Sr3Fe2NbO9 in P-3m1 | r2SCAN+U (remark: has imaginary modes) | minimum phonon frequency (negative if imaginary) -88 cm⁻¹
Ag<sub>3</sub>In(PO<sub>4</sub>)<sub>2</sub> in C2/m | r²SCAN (remark: has imaginary modes) | minimum phonon frequency (negative if imaginary) -74 cm⁻¹ | largest phonon frequency in the Brillouin zone 1148 cm⁻¹ | highest zone-center longitudinal optical phonon frequency 1148 cm⁻¹
CuFeF5 in P-1 | r2SCAN+U (remark: has imaginary modes) | minimum phonon frequency (negative if imaginary) -42 cm⁻¹ | largest phonon frequency in the Brillouin zone 689 cm⁻¹ | highest zone-center longitudinal optical phonon frequency 689 cm⁻¹
AgSnGeO<sub>5</sub> in C2/c | r²SCAN (remark: has imaginary modes) | minimum phonon frequency (negative if imaginary) -101 cm⁻¹ | largest phonon frequency in the Brillouin zone 845 cm⁻¹ | highest zone-center longitudinal optical phonon frequency 845 cm⁻¹
ScNbS<sub>4</sub> in C2/m | r2SCAN+rVV10 (remark: has imaginary modes) | minimum phonon frequency (negative if imaginary) -159 cm⁻¹
W<sub>2</sub>MoSe<sub>4</sub>S<sub>2</sub> in P3m1 | r2SCAN+rVV10 (remark: has imaginary modes) | minimum phonon frequency (negative if imaginary) -9 cm⁻¹ | largest phonon frequency in the Brillouin zone 426 cm⁻¹
La<sub>2</sub>NiO<sub>4</sub> in Cmce | r2SCAN+U (remark: has imaginary modes) | minimum phonon frequency (negative if imaginary) -40 cm⁻¹ | largest phonon frequency in the Brillouin zone 691 cm⁻¹
La<sub>3</sub>CoAl<sub>2</sub>O<sub>9</sub> in P-3m1 | r2SCAN+U (remark: has imaginary modes) | minimum phonon frequency (negative if imaginary) -119 cm⁻¹ | largest phonon frequency in the Brillouin zone 797 cm⁻¹ | highest zone-center longitudinal optical phonon frequency 795 cm⁻¹